## Sc4 Se2 Si1 (space group Cmcm, No. 63)
r²SCAN results
remark: metallic, and in good metals electrons carry most of the heat
B/G: 2.09
longitudinal elastic wave velocity (vl): 5.76 km s⁻¹
transverse elastic wave velocity vt: 3.11 km s⁻¹
Debye velocity: 3.48 km s⁻¹
Debye temperature: 375 K
minimum lattice thermal conductivity: 0.87 W/m-K

## Ca2Pd4GaSn3 (space group P-4m2)
r²SCAN results
remark: metallic, and in good metals electrons carry most of the heat
B/G: 5.61
longitudinal elastic wave velocity (vl): 3.78 km s⁻¹
transverse elastic wave velocity vt: 1.43 km s⁻¹
Debye velocity: 1.63 km s⁻¹
Debye temperature: 174 K
minimum lattice thermal conductivity: 0.48 W/m-K

## Cl1 F1 O1 Pb2 (space group Cmme, No. 67)
r²SCAN results
B/G: 2.48
longitudinal elastic wave velocity (vl): 2.80 km s⁻¹
transverse elastic wave velocity vt: 1.43 km s⁻¹
Debye velocity: 1.60 km s⁻¹
Debye temperature: 173 K
minimum lattice thermal conductivity: 0.41 W/m-K

## stannite-type Cu2CdSnTe4
r2SCAN+rVV10 results
B/G: 2.54
longitudinal elastic wave velocity (vl): 3.60 km s⁻¹
transverse elastic wave velocity vt: 1.83 km s⁻¹
Debye velocity: 2.05 km s⁻¹
Debye temperature: 197 K
minimum lattice thermal conductivity: 0.42 W/m-K

## Eu1 Ga1 (space group C2/m, No. 12)
r²SCAN results
remark: metallic, and in good metals electrons carry most of the heat
B/G: 1.85
longitudinal elastic wave velocity (vl): 3.01 km s⁻¹
transverse elastic wave velocity vt: 1.69 km s⁻¹
Debye velocity: 1.88 km s⁻¹
Debye temperature: 189 K
minimum lattice thermal conductivity: 0.41 W/m-K

## C13H12O3 (space group P2_1, No. 4)
r2SCAN+rVV10 results
B/G: 2.09
longitudinal elastic wave velocity (vl): 3.81 km s⁻¹
transverse elastic wave velocity vt: 2.06 km s⁻¹
Debye velocity: 2.30 km s⁻¹
Debye temperature: 325 K
minimum lattice thermal conductivity: 1.0 W/m-K

## BeS (space group P-3m1)
r2SCAN+rVV10 results
B/G: 1.75
longitudinal elastic wave velocity (vl): 5.87 km s⁻¹
transverse elastic wave velocity vt: 3.34 km s⁻¹
Debye velocity: 3.71 km s⁻¹
Debye temperature: 441 K
minimum lattice thermal conductivity: 1.1 W/m-K

## B1 La1 Pd3 (space group P4mm, No. 99)
r²SCAN results
remark: metallic, and in good metals electrons carry most of the heat
B/G: 3.33
longitudinal elastic wave velocity (vl): 4.61 km s⁻¹
transverse elastic wave velocity vt: 2.14 km s⁻¹
Debye velocity: 2.41 km s⁻¹
Debye temperature: 281 K
minimum lattice thermal conductivity: 0.76 W/m-K